{"formula": "(103)-oriented Ho1 Ni2 Si2 surface", "sg": "I4/mmm, no. 139", "xc": "r2SCAN meta-GGA", "remark": "on (103), nearest to Ni", "energy barrier for dissociating gaseous H2 on the surface (r²SCAN) [eV]": 0.01, "ΔE‡_diss(H2*, r²SCAN) [eV]": 0.37, "r2SCAN TS energy for H2 dissociation relative to the gas-phase molecule and clean surface [eV]": 0.01, "dissociative chemisorption energy of H2 with fragments on neighbouring sites at the r²SCAN level [eV]": -0.15}
{"formula": "(121)-oriented Cu4 Ge4 La3 surface", "sg": "Immm, no. 71", "xc": "r2SCAN meta-GGA", "remark": "on (121), with the saddle 0.01 eV below the gas", "energy barrier for dissociating gaseous H2 on the surface (r²SCAN) [eV]": 0.00}
{"formula": "Ta3Si", "sg": "P42/n", "case": "(110) surface", "xc": "r2SCAN meta-GGA", "remark": "on (110), with the saddle 0.58 eV below the gas", "energy barrier for dissociating gaseous H2 on the surface (r²SCAN) [eV]": 0.00}